Computed values

Formula, Symmetry, Method, Remark, Net magnetic moment [μB per formula unit]
tetragonal Co₃Pt₂Ni₃, No. 99, PBEsol, another spin order may be lower, 7.98
cubic CsCr₃F₁₀, No. 225, r²SCAN, another spin order may be lower, 9.00
cubic Sr₂FeWO₆, No. 225, LDA+U, another spin order may be lower, 4.0
orthorhombic LuSi, No. 62, r²SCAN, -, 0.00
monoclinic Be₂GeO₄, No. 7, r²SCAN, -, 0.00
Au7Zn, Fm-3m, r²SCAN, -, 0.00
monoclinic H₂FeO₂, No. 12, rev-vdW-DF2, not the ground state, 0.00
ScNiP, Pnma, r²SCAN, -, 0.00
tetragonal Pd₆CuAl, No. 123, r²SCAN, -, 0.00
hexagonal Ti₄Al₃, No. 191, r²SCAN, -, 0.00
FeIrMnGa, F-43m, r2SCAN+rVV10, other calculations of this phase find no net moment, 6.92
tetragonal CaLa₂S₄, No. 122, r²SCAN, -, 0.00
trigonal CrGe₃, No. 164, r²SCAN, -, 0.00
orthorhombic GeSe₂, No. 33, r2SCAN+D4, -, 0.00
CsSb2ClF6, Cm, r2SCAN+rVV10, -, 0.00
CaVMnP2, I-4m2, HSE06, doubtful, 2.00
tetragonal CrPt, No. 123, mBEEF, -, 0.00
monoclinic MgCoGe₂N₄, No. 8, PBE, another spin order may be lower, 2.23
trigonal Al₇₂AsO₇₂N₂₃, No. 156, r²SCAN, -, 0.00
Zr4Fe, I4/m, r²SCAN, -, 0.00
tetragonal Cs₂Pt₂B, No. 139, r²SCAN, -, 0.00
monoclinic Cu₂Al₂TeS₃, No. 5, r²SCAN, -, 0.00
tetragonal Cu₄MoO₅, No. 79, r²SCAN, -, 0.00
Sn4TeSe3, Pm, HSE06+D3, -, 0.00